First-principles data

Ba2Pt (R-3m); r²SCAN+rVV10; energy above hull 0.0 meV/atom; cohesive energy 4.19 eV/atom; states at Fermi level 0.44 per eV per atom; unenhanced Sommerfeld coefficient 3.09 mJ/(mol K²); density 5.86 g/cm³; formation energy with spin-orbit coupling -0.619 eV/atom
NiRu2Ir6 (C2/m); DFT (r2SCAN); energy above hull 30 meV/atom; cohesive energy 6.67 eV/atom; states at Fermi level 0.87 per eV per atom; unenhanced Sommerfeld coefficient 18.54 mJ/(mol K²); density 19.05 g/cm³; formation energy with spin-orbit coupling -0.017 eV/atom
Hf2AuZn2 (P4/mbm); DFT (r2SCAN); energy above hull 29 meV/atom; cohesive energy 4.20 eV/atom; states at Fermi level 0.47 per eV per atom; unenhanced Sommerfeld coefficient 5.55 mJ/(mol K²); density 13 g/cm³; formation energy with spin-orbit coupling -0.396 eV/atom
HfZrTiPd4As4 (Pm); DFT (r2SCAN); energy above hull 13 meV/atom; cohesive energy 4.90 eV/atom; states at Fermi level 0.14 per eV per atom; unenhanced Sommerfeld coefficient 3.6 mJ/(mol K²); density 8.91 g/cm³; formation energy with spin-orbit coupling -0.837 eV/atom
Co3Ga3Ge (R-3m); DFT (r2SCAN); energy above hull 73 meV/atom; cohesive energy 3.89 eV/atom; states at Fermi level 0.40 per eV per atom; unenhanced Sommerfeld coefficient 6.65 mJ/(mol K²); density 8.40 g/cm³
Sr3Fe2TiO9 (P-3m1); r²SCAN+U; energy above hull 14 meV/atom; states at Fermi level 0.07 per eV per atom; unenhanced Sommerfeld coefficient 2.6 mJ/(mol K²); density 5.41 g/cm³
Fe2Rh3Cu (P-3m1); DFT (r2SCAN); energy above hull 17 meV/atom; cohesive energy 5.09 eV/atom; states at Fermi level 0.63 per eV per atom; unenhanced Sommerfeld coefficient 9.00 mJ/(mol K²); density 10.18 g/cm³
Sc3Zn4Ge2 (P-62m); DFT (r2SCAN); energy above hull 0.0 meV/atom; cohesive energy 3.48 eV/atom; states at Fermi level 0.39 per eV per atom; unenhanced Sommerfeld coefficient 8.37 mJ/(mol K²); density 5.93 g/cm³
V2IrC (R3m); DFT (r2SCAN); energy above hull 28 meV/atom; cohesive energy 6.62 eV/atom; states at Fermi level 0.43 per eV per atom; unenhanced Sommerfeld coefficient 4.00 mJ/(mol K²); density 11.16 g/cm³; formation energy with spin-orbit coupling -0.604 eV/atom
BaLa2Si6 (P6/mmm); DFT (r2SCAN); energy above hull 76 meV/atom; cohesive energy 4.76 eV/atom; states at Fermi level 0.58 per eV per atom; unenhanced Sommerfeld coefficient 12.33 mJ/(mol K²); density 4.72 g/cm³
CaIr3B2 (P6/mmm); DFT (r2SCAN); energy above hull 10 meV/atom; cohesive energy 6.62 eV/atom; states at Fermi level 0.16 per eV per atom; unenhanced Sommerfeld coefficient 2.28 mJ/(mol K²); density 13.32 g/cm³; formation energy with spin-orbit coupling -0.632 eV/atom
Y2ScAg6 (C2/m); DFT (r2SCAN); energy above hull 81 meV/atom; cohesive energy 3.50 eV/atom; states at Fermi level 0.50 per eV per atom; unenhanced Sommerfeld coefficient 10.62 mJ/(mol K²); density 7.77 g/cm³
MoBr3Cl (C2/m); r²SCAN+U+rVV10; energy above hull 103 meV/atom; states at Fermi level 0.35 per eV per atom; unenhanced Sommerfeld coefficient 4.15 mJ/(mol K²); density 4.41 g/cm³
Ca2Au3Bi (Pmm2); DFT (r2SCAN); energy above hull 58 meV/atom; cohesive energy 3.52 eV/atom; states at Fermi level 0.34 per eV per atom; unenhanced Sommerfeld coefficient 4.80 mJ/(mol K²); density 10.05 g/cm³; formation energy with spin-orbit coupling -0.718 eV/atom
CuAu8In2 (Immm); DFT (r2SCAN); energy above hull 14 meV/atom; cohesive energy 3.38 eV/atom; states at Fermi level 0.31 per eV per atom; unenhanced Sommerfeld coefficient 8.0 mJ/(mol K²); density 15.26 g/cm³; formation energy with spin-orbit coupling -0.106 eV/atom
LiAg5Br8 (I-4); r²SCAN+rVV10; energy above hull 22 meV/atom; cohesive energy 2.65 eV/atom; states at Fermi level 0.60 per eV per atom; unenhanced Sommerfeld coefficient 19.9 mJ/(mol K²); density 5.63 g/cm³
Sc3MgRu (Pmma); DFT (r2SCAN); energy above hull 68 meV/atom; cohesive energy 4.29 eV/atom; states at Fermi level 0.65 per eV per atom; unenhanced Sommerfeld coefficient 7.60 mJ/(mol K²); density 4.03 g/cm³
VNiZn2 (P4/mmm); DFT (r2SCAN); energy above hull 23 meV/atom; cohesive energy 3.24 eV/atom; states at Fermi level 0.25 per eV per atom; unenhanced Sommerfeld coefficient 2.40 mJ/(mol K²); density 7.79 g/cm³
BaNi2P2 (Fddd); DFT (r2SCAN); energy above hull 29 meV/atom; cohesive energy 4.48 eV/atom; states at Fermi level 0.60 per eV per atom; unenhanced Sommerfeld coefficient 7.10 mJ/(mol K²); density 5.82 g/cm³
LiAm2Br6 (C2/m); r²SCAN+rVV10; energy above hull 51 meV/atom; cohesive energy 3.64 eV/atom; states at Fermi level 0.82 per eV per atom; unenhanced Sommerfeld coefficient 17.28 mJ/(mol K²); density 5.64 g/cm³; formation energy with spin-orbit coupling -1.880 eV/atom
Ru2RhAl3 (P4/mmm); DFT (r2SCAN); energy above hull 13 meV/atom; cohesive energy 5.69 eV/atom; states at Fermi level 0.61 per eV per atom; unenhanced Sommerfeld coefficient 8.58 mJ/(mol K²); density 8.07 g/cm³
Ba3LaSn2O9 (P-3m1); DFT (r2SCAN); energy above hull 93 meV/atom; cohesive energy 5.38 eV/atom; states at Fermi level 0.51 per eV per atom; unenhanced Sommerfeld coefficient 18.0 mJ/(mol K²); density 6.49 g/cm³; formation energy with spin-orbit coupling -2.574 eV/atom
Ti2AuO (Cmcm); DFT (r2SCAN); energy above hull 119 meV/atom; cohesive energy 5.44 eV/atom; states at Fermi level 0.64 per eV per atom; unenhanced Sommerfeld coefficient 6.08 mJ/(mol K²); density 9.64 g/cm³; formation energy with spin-orbit coupling -1.551 eV/atom
Y3IrCu3 (C2/m); DFT (r2SCAN); energy above hull 81 meV/atom; cohesive energy 4.84 eV/atom; states at Fermi level 0.59 per eV per atom; unenhanced Sommerfeld coefficient 9.73 mJ/(mol K²); density 7.59 g/cm³; formation energy with spin-orbit coupling -0.380 eV/atom
Y3Ir4Ge13 (Pm-3n); DFT (r2SCAN); energy above hull 56 meV/atom; cohesive energy 5.07 eV/atom; states at Fermi level 0.34 per eV per atom; unenhanced Sommerfeld coefficient 16.2 mJ/(mol K²); density 9.06 g/cm³; formation energy with spin-orbit coupling -0.503 eV/atom
ScZr2 (Cmcm); DFT (r2SCAN); energy above hull 8 meV/atom; cohesive energy 5.14 eV/atom; states at Fermi level 0.82 per eV per atom; unenhanced Sommerfeld coefficient 5.82 mJ/(mol K²); density 5.31 g/cm³
Fe5CoPt4 (Pmmm); DFT (r2SCAN); energy above hull 51 meV/atom; cohesive energy 5.34 eV/atom; states at Fermi level 0.59 per eV per atom; unenhanced Sommerfeld coefficient 13.8 mJ/(mol K²); density 13.76 g/cm³; formation energy with spin-orbit coupling -0.253 eV/atom
Ba2GeSbTe5 (Cmc2_1); r²SCAN+rVV10; energy above hull 26 meV/atom; cohesive energy 3.64 eV/atom; states at Fermi level 0.08 per eV per atom; unenhanced Sommerfeld coefficient 1.80 mJ/(mol K²); density 5.75 g/cm³; formation energy with spin-orbit coupling -0.989 eV/atom
Ti3RuTe6 (R-3); DFT (r2SCAN); energy above hull 65 meV/atom; cohesive energy 4.10 eV/atom; states at Fermi level 0.37 per eV per atom; unenhanced Sommerfeld coefficient 8.8 mJ/(mol K²); density 6.86 g/cm³; formation energy with spin-orbit coupling -0.692 eV/atom
Fe14ZnAl (P4/mmm); DFT (r2SCAN); energy above hull 13 meV/atom; cohesive energy 4.44 eV/atom; states at Fermi level 0.59 per eV per atom; unenhanced Sommerfeld coefficient 22.2 mJ/(mol K²); density 7.63 g/cm³
Ca2Au2In (Immm); DFT (r2SCAN); energy above hull 39 meV/atom; cohesive energy 3.45 eV/atom; states at Fermi level 0.48 per eV per atom; unenhanced Sommerfeld coefficient 5.65 mJ/(mol K²); density 7.94 g/cm³; formation energy with spin-orbit coupling -0.773 eV/atom
K3Pb4Cl12 (Im-3); r²SCAN+rVV10; energy above hull 86 meV/atom; cohesive energy 3.22 eV/atom; states at Fermi level 0.21 per eV per atom; unenhanced Sommerfeld coefficient 9.3 mJ/(mol K²); density 3.57 g/cm³; formation energy with spin-orbit coupling -1.534 eV/atom